Simulation summary

Within PBEsol+DMFT, Ti3CN2 [I4/mmm] is found to have a Sommerfeld coefficient of 5.544 mJ/(mol K²).
tetragonal Sc2SbSe [P4/mmm] was studied in PBEsol, where its 298.15 K entropy equals 141.04 J/(mol K).